Formula, Symmetry, Theory, Wavelength of the dip in reflectivity [nm], Reflectance at the dip minimum [%]
Sc6SeS5, "C2/m, monoclinic", r²SCAN, 400, 4
BaRhIn6, "P4/mmm, tetragonal", r²SCAN, 720, 54
ScZrCu4Ga2, "P-6m2, hexagonal", r²SCAN, 720, 40
TiCo5Ga2, "I4/mmm, tetragonal", r²SCAN, 690, 50
HfPtGa, "P-62m, hexagonal", r²SCAN, 670, 48
BaMgPtGa2, "Imm2, orthorhombic", r²SCAN, 420, 44
ScPd3Al2, "P4/mmm, tetragonal", r²SCAN, 430, 31
La2CoRuSi2, "P-4m2, tetragonal", r²SCAN, 420, 42
K2PtNpO6, "I4/mmm, tetragonal", r²SCAN, 690, 19
In5S7, "C2/m, monoclinic", r²SCAN, 450, 24
MoPt2Ag, "P4/mmm, tetragonal", r²SCAN, 580, 58
Ta2CSe2, "R-3m, rhombohedral", r²SCAN+rVV10, 470, 31
LaNiCN, "P4/nmm, tetragonal", r²SCAN, 680, 25
LaScZn2Ga2, "P-3m1, trigonal", r²SCAN, 410, 43
SrGa2Sn, "Pnma, orthorhombic", r²SCAN, 460, 57
RuAsO4, I41md, r²SCAN, 480, 21
PtBe12, "I4/mmm, tetragonal", r²SCAN, 490, 42
CoAl3, "P42/mnm, tetragonal", r²SCAN, 600, 45
HfTiCoNi, "F-43m, cubic", r²SCAN, 480, 43
La4Rh2Au, "I-42d, tetragonal", r²SCAN, 540, 49
Ba2CuZn3Ga4, P-4m2, r²SCAN, 510, 50
Sc2BiSe, "R-3m, rhombohedral", r²SCAN, 690, 37
LaMg6Si2, "P4/mmm, tetragonal", r²SCAN, 690, 64
La6BiSe3S2, "C2/m, monoclinic", r²SCAN+rVV10, 630, 17